PdRh2Mg6 (#164) by r2SCAN meta-GGA -> bare Drude plasma energy 4.95 eV, minimum principal-axis bare plasma energy ħω_p,min 4.33 eV, first (lowest) plasmon energy 13.38 eV, −ε1/ε2 at 633 nm 0.60, solar absorptance αs (opaque) 36 %, light transmittance τv of a 10 nm layer 36 %
Nb2Ga3 (P4/m) by r2SCAN meta-GGA -> bare Drude plasma energy 3.37 eV, minimum principal-axis bare plasma energy ħω_p,min 3.29 eV, first (lowest) plasmon energy 17.94 eV, solar absorptance αs (opaque) 44 %, light transmittance τv of a 10 nm layer 24 %, bandwidth of hyperbolic dispersion 0.00 eV
Pb13Rh4Sr3 (#223) by r2SCAN meta-GGA -> bare Drude plasma energy 2.35 eV, first (lowest) plasmon energy 12.33 eV, −ε1/ε2 at 633 nm 0.30, solar absorptance αs (opaque) 38 %, light transmittance τv of a 10 nm layer 22 %, average interband contribution to Im(ε) in the 800–2500 nm range 44
RuMo5Nb6 (#71) by r2SCAN meta-GGA -> bare Drude plasma energy 6.49 eV, minimum principal-axis bare plasma energy ħω_p,min 6.30 eV, first (lowest) plasmon energy 10.90 eV, −ε1/ε2 at 633 nm 0.14, solar absorptance αs (opaque) 33 %, light transmittance τv of a 10 nm layer 17 %
La2Pd2Pt6P (Amm2) by r2SCAN meta-GGA -> bare Drude plasma energy 3.31 eV, minimum principal-axis bare plasma energy ħω_p,min 2.44 eV, first (lowest) plasmon energy 12.56 eV, −ε1/ε2 at 633 nm 0.11, solar absorptance αs (opaque) 40 %, light transmittance τv of a 10 nm layer 21 %
Sc2SbTe (#123) by r2SCAN+rVV10 -> bare Drude plasma energy 4.18 eV, first (lowest) plasmon energy 16.25 eV, solar absorptance αs (opaque) 59 %, light transmittance τv of a 10 nm layer 43 %, bandwidth of hyperbolic dispersion 0.00 eV, average interband contribution to Im(ε) in the 800–2500 nm range 7.0
Ni3Mg2Sc3 (#193) by r2SCAN meta-GGA -> bare Drude plasma energy 2.94 eV, minimum principal-axis bare plasma energy ħω_p,min 2.78 eV, first (lowest) plasmon energy 12.63 eV, −ε1/ε2 at 633 nm 0.40, solar absorptance αs (opaque) 37 %, light transmittance τv of a 10 nm layer 28 %
Ni2AuAl (P4/mmm) by r2SCAN meta-GGA -> bare Drude plasma energy 5.45 eV, first (lowest) plasmon energy 13.23 eV, −ε1/ε2 at 633 nm 0.60, solar absorptance αs (opaque) 35 %, light transmittance τv of a 10 nm layer 32 %, bandwidth of hyperbolic dispersion 0.00 eV
Pt3LiB (#189) by r2SCAN meta-GGA -> bare Drude plasma energy 5.22 eV, minimum principal-axis bare plasma energy ħω_p,min 3.70 eV, first (lowest) plasmon energy 15.81 eV, −ε1/ε2 at 633 nm 0.19, solar absorptance αs (opaque) 38 %, light transmittance τv of a 10 nm layer 25 %
Bi3GaIn12 (#123) by r2SCAN meta-GGA -> bare Drude plasma energy 6.48 eV, minimum principal-axis bare plasma energy ħω_p,min 6.38 eV, first (lowest) plasmon energy 11.19 eV, −ε1/ε2 at 633 nm 1.4, solar absorptance αs (opaque) 15 %, light transmittance τv of a 10 nm layer 13 %